Calculated properties

Within HSE06+D3(BJ), C22H12N2O2S (space group P-1) (at 1.5 GPa) (remark: doubtful) is found to have an electron band mass of 4.01 mₑ.
Within r²SCAN+rVV10 shifted to the HSE06 gap, Cs2GdErTe4 (space group P-3m1) is found to have a long-wavelength refractive index of 2.49, an ε_inf of 6.18, a refractive index at 589 nm of 2.80, a double refraction at long wavelengths of 0.107, an optical anisotropy Δn (589 nm) of 0.233 and an absorption threshold for vertical transitions at α = 1 μm⁻¹ of 2.51 eV.
Li3Sr2InO4 (space group R3m) was studied in r2SCAN, where its compression modulus equals 47 GPa.
The point defect In_i in wolframite-type indium orthovanadate (space group P2/c) (in the growth that favours it most) was studied in r²SCAN with HSE06 band edges (remark: further charges may be stable), where its defect formation energy ΔHD,q (q = +3, EF = EV) equals -3.74 eV.
Cs2TeCl4Br2 (space group I4/mmm) was studied in PET-OMat-S (machine-learned potential), where its c44 equals 5.65 GPa, its isotropic Poisson ratio (VRH) equals 0.246, its vL (polycrystal) equals 2.039 km/s, its shear sound speed (polycrystalline) equals 1.183 km/s and its elastic-constant Debye temperature TD equals 117.1 K.
Within r²SCAN+U+rVV10, Mn2TeI8 (space group C2/m) is found to have a mean atomic volume of 40.5 Å³ per atom.
Within HSE06+SOC, holes in In2Te2Se (space group I41md) is found to have a S (900 K, doping 1e+18 cm⁻³) of 654 μV K⁻¹, a S (900 K, doping 1e+19 cm⁻³) of 457 μV K⁻¹, a S (900 K, doping 1e+20 cm⁻³) of 273 μV K⁻¹ and a S (900 K, doping 1e+21 cm⁻³) of 116 μV K⁻¹.
Within RPBE, In3GaBi4(100) surface (space group P-43m) (remark: on (100), C next to In, O to Bi and In) is found to have a dissociative adsorption barrier of gas-phase CO2 (RPBE) of 2.378 eV and a transition-state energy ETS for dissociative adsorption of CO2 with the RPBE functional of 2.38 eV.
TiVMoIr (space group F-43m) was studied in r2SCAN, where its average volume of titanium atoms by Bader partitioning equals 8.9 Å3, its average volume of vanadium atoms by Bader partitioning equals 9.8 Å3, its average volume of molybdenum atoms by Bader partitioning equals 16.8 Å3 and its average volume of iridium atoms by Bader partitioning equals 22.1 Å3.
Rb3Tl3PbO8 (space group R-3m) was studied in r2SCAN, where its band gap Eg neglecting spin-orbit coupling (r2SCAN) equals 1.33 eV.
Within SevenNet-l3i5 (machine-learned potential), Mg4Pt2GaGe (space group P-6m2) is found to have a wavenumber of the lowest-lying optical phonon at the Brillouin zone centre (negative if imaginary) of 48.05 cm^-1.
CsTmCoS3 (space group Cmcm) (at 300 K) was studied in r²SCAN+rVV10, where its median mean free path of heat-carrying phonons equals 19 nm, its median speed of heat-carrying phonons equals 1.7 km/s and its median relaxation time of heat-carrying phonons equals 12 ps.